| formula | space group | method | result |
|---|---|---|---|
| RbAgCdTe2 | I-4m2 | r2SCAN+rVV10 | conventional cell volume (Z = 2) 316.0 Å³; volume per atom 31.60 Å³ |
| ordered Mg0.25Cd0.75O | Pmmm | AM05 | conventional cell volume 97.49 Å³; number of atoms in the cell 8 |
| AgTl4AlSe8 | P-42m | optB88-vdW | conventional cell volume (14 atoms) 422.2 Å³; volume per atom 30.15 Å³ |
| Hf3Pd2In3 | P-62m | r2SCAN meta-GGA | conventional cell volume (Z = 1) 160.0 Å³ |